| crystal | symmetry | functional | result |
|---|---|---|---|
| tetragonal Lu2 O4 Sb1 Zr1 | P4/mmm | r2SCAN | cell volume V (Z = 2) 252.6 Å³ |
| cubic Ba1 O6 Sn1 Sr1 Zr1 | F-43m | LDA | cell volume V (Z = 4) 550.0 Å³ |
| trigonal Se3 Te1 Zr2 | P3m1 | HSE06+D3(BJ) | volume of the unit cell (6 atoms) 148.6 Å³; volume per atom 24.77 Å³ |
| orthorhombic Ag2 Pd1 Te1 | Cmcm | PBEsol | unit cell volume (Z = 4) 311.6 Å³ |
| monoclinic O4 Sn1 Ti1 | P21/c | PBE | unit cell volume (12 atoms) 129.1 Å³; volume per atom 10.76 Å³ |
| trigonal Mn2 Mo1 O9 Sr3 | P-3m1 | r²SCAN+U | volume of the conventional unit cell (Z = 1) 183.0 Å³ |
| rhombohedral In1 N4 Sc2 Y1 | R3m | TM | unit cell volume (hexagonal axes, Z = 3) 300.5 Å³ |
| hexagonal Ge2 Ru1 Zr6 | P-62m | r2SCAN | cell volume V 180.6 Å³; number of atoms in the cell 9 |